DFT results

With r2SCAN, we obtain for hexagonal Sc2Co3Ni (P63/mmc) a Fermi-level density of states of 0.54 per eV per atom. With r2SCAN+rVV10, we obtain for orthorhombic CsMnThS3 (Cmcm) a Fermi-level density of states of 0.20 per eV per atom. With r2SCAN, we obtain for hexagonal Ti4ZnC2As (P-6m2) a Fermi-level density of states of 0.71 per eV per atom. With r2SCAN, we obtain for orthorhombic La2Rh2Al (Immm) a Fermi-level density of states of 0.67 per eV per atom. Calculations on orthorhombic In2Sn4Bi (Cmmm) with r2SCAN yield a Fermi-level density of states of 0.53 per eV per atom. Calculations on La2ScZrO (P4/mmm) with r2SCAN yield a Fermi-level density of states of 0.37 per eV per atom. With r2SCAN+U+rVV10, we obtain for monoclinic NaMo2O2Cl6 (C2/m) a Fermi-level density of states of 0.22 per eV per atom. With r2SCAN, we obtain for Tb2Cu2In (P4/mbm) a Fermi-level density of states of 0.73 per eV per atom. With r2SCAN, we obtain for orthorhombic CuCoIrS4 (Imma) a Fermi-level density of states of 0.64 per eV per atom. With r2SCAN, we obtain for tetragonal Y2Pd2In (P4/mbm) a Fermi-level density of states of 0.51 per eV per atom. With r2SCAN, we obtain for tetragonal Ta4Ru5Zn (P4/mmm) a Fermi-level density of states of 0.62 per eV per atom. With r2SCAN, we obtain for Nb6W5Al (Immm) a Fermi-level density of states of 0.57 per eV per atom. Calculations on orthorhombic V3W2Mo (Cmmm) with r2SCAN yield a Fermi-level density of states of 0.89 per eV per atom. Calculations on V6Cr5Ge (Immm) with r2SCAN yield a Fermi-level density of states of 0.75 per eV per atom. With r2SCAN, we obtain for trigonal Hf2TiRh3 (P-3m1) a Fermi-level density of states of 1.09 per eV per atom. With r2SCAN, we obtain for Ru2RhPt (P4mm) a Fermi-level density of states of 1.07 per eV per atom.